Simulation summary

Compound  Symmetry  Case  Functional  Binding energy of one added S atom [eV]  Volume that one added S atom takes up [Å³]  Change of the cell's net moment with one S atom added [μB]
tetragonal Ti8GaN4  I4/m  sulfur interstitial  DFT-LDA  0.48  15.7  0.00